{"compound": "BiSe2", "space_group": "C2/m, monoclinic", "system": "positive charge carriers (holes)", "method": "r2SCAN with spin–orbit coupling", "remark": "The undoped crystal's own electrons and holes change the coefficient by 10 μV/K or more up to 10¹⁸ per cm³ at 600 K and up to 10¹⁹ at 900 K, and the second set's often at heavier doping and lower temperature too. Those values hang on the gap, and on giving electrons and holes the same relaxation time. r2SCAN usually makes a gap too narrow. HSE06 gives these bands a gap of 0.70 eV", "highest power factor normalised by the relaxation time at room temperature [×10¹⁰ W/(m K² s)]": 11, "highest power factor normalised by the relaxation time at 600 K [×10¹⁰ W/(m K² s)]": 32, "highest power factor normalised by the relaxation time at 900 K [×10¹⁰ W/(m K² s)]": 50}
{"compound": "Si–Y–Al–Ge–O glass (16.8 at.% Si, 7.5 at.% Y, 7.2 at.% Al, 4.3 at.% Ge and 64.2 at.% O)", "method": "r2SCAN meta-GGA", "remark": "a learned potential made the glass", "εs": 7.709}